{"compound": "KAsF6", "space_group": "R-3m", "method": "r²SCAN", "energy offset between the first and second valence bands [eV]": 0.33}
{"compound": "Na5Dy4Si4O16F", "space_group": "I-4", "method": "r²SCAN", "energy offset between the first and second valence bands [eV]": 0.00}
{"compound": "Y2H2TeSe", "space_group": "P-3m1", "method": "r²SCAN", "energy offset between the first and second valence bands [eV]": 0.00}
{"compound": "BaSnF6", "space_group": "Fm-3m", "method": "r²SCAN", "energy offset between the first and second valence bands [eV]": 0.00}
{"compound": "TlCu2ICl2", "space_group": "P21/m", "method": "r2SCAN+rVV10", "energy offset between the first and second valence bands [eV]": 0.00}
{"compound": "Rb3VO3Se", "space_group": "P21/m", "method": "r²SCAN", "energy offset between the first and second valence bands [eV]": 0.00}
{"compound": "PmSc(BO3)2", "space_group": "R-3", "method": "r²SCAN", "energy offset between the first and second valence bands [eV]": 0.29}
{"compound": "Zr2(PO4)2(SeO4)", "space_group": "Cc", "method": "r²SCAN", "energy offset between the first and second valence bands [eV]": 0.07}
{"compound": "NbO2F", "space_group": "P-1", "method": "r²SCAN", "energy offset between the first and second valence bands [eV]": 0.18}
{"compound": "Cs2PtBr2Cl4", "space_group": "I4/mmm", "method": "r2SCAN+rVV10", "energy offset between the first and second valence bands [eV]": 0.00}
{"compound": "YAl7N8", "space_group": "Cm", "method": "r²SCAN", "energy offset between the first and second valence bands [eV]": 0.15}
{"compound": "Ca3BiP", "space_group": "P21/m", "method": "r2SCAN+rVV10", "energy offset between the first and second valence bands [eV]": 0.01}
{"compound": "Na2CdTiF8", "space_group": "Cmmm", "method": "r²SCAN", "energy offset between the first and second valence bands [eV]": 0.34}
{"compound": "KRhTe2", "space_group": "P-3m1", "method": "r2SCAN+rVV10", "energy offset between the first and second valence bands [eV]": 0.00}
{"compound": "TlPaTeO6", "space_group": "P-31c", "method": "r²SCAN", "energy offset between the first and second valence bands [eV]": 0.45}
{"compound": "BaMgS2", "space_group": "Pmmn", "method": "r2SCAN+rVV10", "energy offset between the first and second valence bands [eV]": 0.03}
{"compound": "Ag2CdSiSeS3", "space_group": "Cm", "method": "r²SCAN", "energy offset between the first and second valence bands [eV]": 0.45}
{"compound": "SrCa3Sn4O12", "space_group": "Pm", "method": "r²SCAN", "energy offset between the first and second valence bands [eV]": 0.04}
{"compound": "Tm4N2S3", "space_group": "C2/m", "method": "r²SCAN", "energy offset between the first and second valence bands [eV]": 0.65}
{"compound": "PmOI", "space_group": "P4/nmm", "method": "r2SCAN+rVV10", "energy offset between the first and second valence bands [eV]": 0.00}
{"compound": "C12H10Br2O6", "space_group": "P21/c", "method": "r2SCAN+rVV10", "energy offset between the first and second valence bands [eV]": 0.00}
{"compound": "C16H11NOS2", "space_group": "P-1", "method": "r2SCAN+rVV10", "energy offset between the first and second valence bands [eV]": 0.07}
{"compound": "Lu2S3", "space_group": "Pnma", "method": "r²SCAN", "energy offset between the first and second valence bands [eV]": 0.21}
{"compound": "K3MoO3(PO4)", "space_group": "C2/m", "method": "r²SCAN", "energy offset between the first and second valence bands [eV]": 0.07}
{"compound": "Rb3NdTm2Se6", "space_group": "C2/m", "method": "r2SCAN+rVV10", "energy offset between the first and second valence bands [eV]": 0.00}
{"compound": "TeS7Br2", "space_group": "Pnma", "method": "r2SCAN+rVV10", "energy offset between the first and second valence bands [eV]": 0.00}
{"compound": "Cs2KRhF6", "space_group": "Fm-3m", "method": "r²SCAN", "energy offset between the first and second valence bands [eV]": 0.00}
{"compound": "LiSnSbCl6", "space_group": "P312", "method": "r2SCAN+rVV10", "energy offset between the first and second valence bands [eV]": 1.70}
{"compound": "KSbF5", "space_group": "Cm", "method": "r²SCAN", "energy offset between the first and second valence bands [eV]": 1.33}
{"compound": "LiSc(BH4)4", "space_group": "Ccc2", "method": "r²SCAN", "energy offset between the first and second valence bands [eV]": 0.03}
{"compound": "LaAgF4", "space_group": "P4/mmm", "method": "r²SCAN", "energy offset between the first and second valence bands [eV]": 0.00}
{"compound": "SrS2O6", "space_group": "R3", "method": "r2SCAN+rVV10", "energy offset between the first and second valence bands [eV]": 0.33}